First-principles data

| compound | space group | system | method | remark | result |
|---|---|---|---|---|---|
| amorphous Zn52Sn48 oxide | - | - | r²SCAN+rVV10 | a learned potential made the glass; this method failed its lab check; its conductivities tend to be low | κAF at 300 K 0.820 W/m-K; thermal diffusivity coefficient at 300 K 0.314 mm²/s |
| Mn3S2Te | P63mc | on the lattice of Mg3S2Te | GAM | - | largest atomic spin magnetic moment 4.519 μ_B |
| tetragonal HfMoIr₆ | P4/mmm | - | r2SCAN | - | avg. Bader charge (Hf) 1.90 e; avg. Bader charge (Mo) 1.26 e; avg. Bader charge (Ir) -0.53 e |
| TiP₂S₆(100) on a Si(100) substrate | - | - | r²SCAN+rVV10 with HSE06 band edges | - | valence band lineup (film measured from the substrate) -1.39 eV; conduction band lineup (film measured from the substrate) -0.179 eV |